First-principles data

r2SCAN+rVV10 gives amorphous Ge15As11Se55S19 (remark: a learned potential made the glass; this method failed its lab check; its conductivities tend to be low) an Allen-Feldman thermal conductivity at 600 K of 0.133 W m-1 K-1.
r2SCAN+rVV10 predicts that amorphous SnO2–MgO (70 mol% SnO2, 30 mol% MgO) (remark: a learned potential made the glass; this method failed its lab check; its conductivities tend to be low) has an Allen-Feldman thermal conductivity at 600 K of 0.987 W m-1 K-1.
r2SCAN+rVV10 predicts that amorphous ZrO2–Al2O3–TiO2 (74.2 mol% ZrO2, 12.4 mol% Al2O3, 13.5 mol% TiO2) (remark: a learned potential made the glass; this method failed its lab check; its conductivities tend to be low) has an Allen-Feldman thermal conductivity at 100 K of 0.477 W m-1 K-1, an Allen-Feldman thermal conductivity at 150 K of 0.699 W m-1 K-1, an Allen-Feldman thermal conductivity at 200 K of 0.863 W m-1 K-1, an Allen-Feldman thermal conductivity at 250 K of 0.980 W m-1 K-1, an Allen-Feldman thermal conductivity at 400 K of 1.17 W m-1 K-1 and an Allen-Feldman thermal conductivity at 500 K of 1.23 W m-1 K-1.
r2SCAN+rVV10 gives amorphous C5N36Si59 (2.618 g/cc) (remark: a learned potential made the glass; this method failed its lab check; its conductivities tend to be low) an Allen-Feldman thermal conductivity at 100 K of 0.443 W m-1 K-1, an Allen-Feldman thermal conductivity at 150 K of 0.660 W m-1 K-1, an Allen-Feldman thermal conductivity at 200 K of 0.805 W m-1 K-1, an Allen-Feldman thermal conductivity at 250 K of 0.902 W m-1 K-1, an Allen-Feldman thermal conductivity at 400 K of 1.05 W m-1 K-1 and an Allen-Feldman thermal conductivity at 500 K of 1.10 W m-1 K-1.
r2SCAN+rVV10 gives amorphous SnO2–ZnO–SiO2–In2O3 (55.8 mol% SnO2, 23.2 mol% ZnO, 15.8 mol% SiO2, 5.3 mol% In2O3) (remark: a learned potential made the glass; this method failed its lab check; its conductivities tend to be low) an Allen-Feldman thermal conductivity at 100 K of 0.414 W m-1 K-1, an Allen-Feldman thermal conductivity at 150 K of 0.546 W m-1 K-1, an Allen-Feldman thermal conductivity at 200 K of 0.635 W m-1 K-1, an Allen-Feldman thermal conductivity at 250 K of 0.696 W m-1 K-1, an Allen-Feldman thermal conductivity at 400 K of 0.792 W m-1 K-1 and an Allen-Feldman thermal conductivity at 500 K of 0.822 W m-1 K-1.
r2SCAN+rVV10 gives amorphous HfO2–TiO2–La2O3–SiO2 (46.2 mol% HfO2, 38.5 mol% TiO2, 9.9 mol% La2O3, 5.5 mol% SiO2) (remark: a learned potential made the glass; this method failed its lab check; its conductivities tend to be low) an Allen-Feldman thermal conductivity at 100 K of 0.386 W m-1 K-1, an Allen-Feldman thermal conductivity at 150 K of 0.539 W m-1 K-1, an Allen-Feldman thermal conductivity at 200 K of 0.654 W m-1 K-1, an Allen-Feldman thermal conductivity at 250 K of 0.738 W m-1 K-1, an Allen-Feldman thermal conductivity at 400 K of 0.876 W m-1 K-1 and an Allen-Feldman thermal conductivity at 500 K of 0.920 W m-1 K-1.
r2SCAN+rVV10 gives amorphous HfO2–ZrO2–Al2O3–La2O3 (60 mol% HfO2, 28.9 mol% ZrO2, 8.3 mol% Al2O3, 2.8 mol% La2O3) (remark: a learned potential made the glass; this method failed its lab check; its conductivities tend to be low) an Allen-Feldman thermal conductivity at 600 K of 1.01 W m-1 K-1.
r2SCAN+rVV10 predicts that amorphous Hf76Y18La6 oxynitride with 24% N (remark: a learned potential made the glass; this method failed its lab check; its conductivities tend to be low) has an Allen-Feldman thermal conductivity at 600 K of 0.917 W m-1 K-1.
r2SCAN+rVV10 predicts that amorphous Se66Ge23Sb11 (remark: a learned potential made the glass; this method failed its lab check; its conductivities tend to be low) has an Allen-Feldman thermal conductivity at 600 K of 0.146 W m-1 K-1.
r2SCAN+rVV10 predicts that amorphous HfO2–La2O3–Al2O3–SiO2 (46.8 mol% HfO2, 21.3 mol% La2O3, 20.6 mol% Al2O3, 11.3 mol% SiO2) (remark: a learned potential made the glass; this method failed its lab check; its conductivities tend to be low) has an Allen-Feldman thermal conductivity at 600 K of 0.870 W m-1 K-1.
r2SCAN+rVV10 gives amorphous Si55N22H17O6 (2.617 g/cc) (remark: a learned potential made the glass; this method failed its lab check; its conductivities tend to be low) an Allen-Feldman thermal conductivity at 100 K of 0.410 W m-1 K-1, an Allen-Feldman thermal conductivity at 150 K of 0.578 W m-1 K-1, an Allen-Feldman thermal conductivity at 200 K of 0.688 W m-1 K-1, an Allen-Feldman thermal conductivity at 250 K of 0.760 W m-1 K-1, an Allen-Feldman thermal conductivity at 400 K of 0.872 W m-1 K-1 and an Allen-Feldman thermal conductivity at 500 K of 0.906 W m-1 K-1.
r2SCAN+rVV10 predicts that amorphous Al52Si35Ta13 oxide (remark: a learned potential made the glass; this method failed its lab check; its conductivities tend to be low) has an Allen-Feldman thermal conductivity at 100 K of 0.404 W m-1 K-1, an Allen-Feldman thermal conductivity at 150 K of 0.586 W m-1 K-1, an Allen-Feldman thermal conductivity at 200 K of 0.718 W m-1 K-1, an Allen-Feldman thermal conductivity at 250 K of 0.815 W m-1 K-1, an Allen-Feldman thermal conductivity at 400 K of 0.984 W m-1 K-1 and an Allen-Feldman thermal conductivity at 500 K of 1.04 W m-1 K-1.
r2SCAN+rVV10 predicts that amorphous H19N16Si65 (2.004 g/cc) (remark: a learned potential made the glass; this method failed its lab check; its conductivities tend to be low) has an Allen-Feldman thermal conductivity at 100 K of 0.326 W m-1 K-1, an Allen-Feldman thermal conductivity at 150 K of 0.432 W m-1 K-1, an Allen-Feldman thermal conductivity at 200 K of 0.495 W m-1 K-1, an Allen-Feldman thermal conductivity at 250 K of 0.534 W m-1 K-1, an Allen-Feldman thermal conductivity at 400 K of 0.589 W m-1 K-1 and an Allen-Feldman thermal conductivity at 500 K of 0.604 W m-1 K-1.
r2SCAN+rVV10 gives amorphous As49S32Ge19 (remark: a learned potential made the glass; this method failed its lab check; its conductivities tend to be low) an Allen-Feldman thermal conductivity at 100 K of 0.153 W m-1 K-1, an Allen-Feldman thermal conductivity at 150 K of 0.166 W m-1 K-1, an Allen-Feldman thermal conductivity at 200 K of 0.172 W m-1 K-1, an Allen-Feldman thermal conductivity at 250 K of 0.176 W m-1 K-1, an Allen-Feldman thermal conductivity at 400 K of 0.180 W m-1 K-1 and an Allen-Feldman thermal conductivity at 500 K of 0.181 W m-1 K-1.
r2SCAN+rVV10 gives amorphous Sn53In47 oxide (remark: a learned potential made the glass; this method failed its lab check; its conductivities tend to be low) an Allen-Feldman thermal conductivity at 100 K of 0.439 W m-1 K-1, an Allen-Feldman thermal conductivity at 150 K of 0.584 W m-1 K-1, an Allen-Feldman thermal conductivity at 200 K of 0.687 W m-1 K-1, an Allen-Feldman thermal conductivity at 250 K of 0.759 W m-1 K-1, an Allen-Feldman thermal conductivity at 400 K of 0.871 W m-1 K-1 and an Allen-Feldman thermal conductivity at 500 K of 0.904 W m-1 K-1.
r2SCAN+rVV10 predicts that amorphous Si0.7Ba0.2La0.1O1.36N0.26 (remark: a learned potential made the glass; this method failed its lab check; its conductivities tend to be low) has an Allen-Feldman thermal conductivity at 100 K of 0.351 W m-1 K-1, an Allen-Feldman thermal conductivity at 150 K of 0.471 W m-1 K-1, an Allen-Feldman thermal conductivity at 200 K of 0.557 W m-1 K-1, an Allen-Feldman thermal conductivity at 250 K of 0.619 W m-1 K-1, an Allen-Feldman thermal conductivity at 400 K of 0.731 W m-1 K-1 and an Allen-Feldman thermal conductivity at 500 K of 0.771 W m-1 K-1.
r2SCAN+rVV10 gives amorphous In53Ga21Zn16Sn10 oxide (remark: a learned potential made the glass; this method failed its lab check; its conductivities tend to be low) an Allen-Feldman thermal conductivity at 600 K of 0.905 W m-1 K-1.
r2SCAN+rVV10 predicts that amorphous Se49In19Sb19Ge13 (remark: a learned potential made the glass; this method failed its lab check; its conductivities tend to be low) has an Allen-Feldman thermal conductivity at 100 K of 0.164 W m-1 K-1, an Allen-Feldman thermal conductivity at 150 K of 0.174 W m-1 K-1, an Allen-Feldman thermal conductivity at 200 K of 0.179 W m-1 K-1, an Allen-Feldman thermal conductivity at 250 K of 0.181 W m-1 K-1, an Allen-Feldman thermal conductivity at 400 K of 0.183 W m-1 K-1 and an Allen-Feldman thermal conductivity at 500 K of 0.184 W m-1 K-1.
r2SCAN+rVV10 predicts that amorphous Sb50Se25Te25 (remark: a learned potential made the glass; this method failed its lab check; its conductivities tend to be low) has an Allen-Feldman thermal conductivity at 100 K of 0.150 W m-1 K-1, an Allen-Feldman thermal conductivity at 150 K of 0.157 W m-1 K-1, an Allen-Feldman thermal conductivity at 200 K of 0.160 W m-1 K-1, an Allen-Feldman thermal conductivity at 250 K of 0.161 W m-1 K-1, an Allen-Feldman thermal conductivity at 400 K of 0.163 W m-1 K-1 and an Allen-Feldman thermal conductivity at 500 K of 0.163 W m-1 K-1.
r2SCAN+rVV10 gives amorphous SiO2–Y2O3–B2O3 (71.8 mol% SiO2, 19.9 mol% Y2O3, 8.3 mol% B2O3) (remark: a learned potential made the glass; this method failed its lab check; its conductivities tend to be low) an Allen-Feldman thermal conductivity at 600 K of 0.874 W m-1 K-1.
r2SCAN+rVV10 predicts that amorphous Te45Ge33Se22 (remark: a learned potential made the glass; this method failed its lab check; its conductivities tend to be low) has an Allen-Feldman thermal conductivity at 600 K of 0.137 W m-1 K-1.
r2SCAN+rVV10 gives amorphous Si86Ti14 oxide (remark: a learned potential made the glass; the cells have voids; this method failed its lab check; its conductivities tend to be low) an Allen-Feldman thermal conductivity at 100 K of 0.469 W m-1 K-1, an Allen-Feldman thermal conductivity at 150 K of 0.640 W m-1 K-1, an Allen-Feldman thermal conductivity at 200 K of 0.757 W m-1 K-1, an Allen-Feldman thermal conductivity at 250 K of 0.842 W m-1 K-1, an Allen-Feldman thermal conductivity at 400 K of 0.995 W m-1 K-1 and an Allen-Feldman thermal conductivity at 500 K of 1.05 W m-1 K-1.
r2SCAN+rVV10 predicts that amorphous Se50Ge34Te16 (remark: a learned potential made the glass; this method failed its lab check; its conductivities tend to be low) has an Allen-Feldman thermal conductivity at 100 K of 0.133 W m-1 K-1, an Allen-Feldman thermal conductivity at 150 K of 0.141 W m-1 K-1, an Allen-Feldman thermal conductivity at 200 K of 0.145 W m-1 K-1, an Allen-Feldman thermal conductivity at 250 K of 0.146 W m-1 K-1, an Allen-Feldman thermal conductivity at 400 K of 0.149 W m-1 K-1 and an Allen-Feldman thermal conductivity at 500 K of 0.149 W m-1 K-1.
r2SCAN+rVV10 gives amorphous C42H29Si29 (2.034 g/cc) (remark: a learned potential made the glass; this method failed its lab check; its conductivities tend to be low) an Allen-Feldman thermal conductivity at 100 K of 0.331 W m-1 K-1, an Allen-Feldman thermal conductivity at 150 K of 0.501 W m-1 K-1, an Allen-Feldman thermal conductivity at 200 K of 0.625 W m-1 K-1, an Allen-Feldman thermal conductivity at 250 K of 0.713 W m-1 K-1, an Allen-Feldman thermal conductivity at 400 K of 0.857 W m-1 K-1 and an Allen-Feldman thermal conductivity at 500 K of 0.903 W m-1 K-1.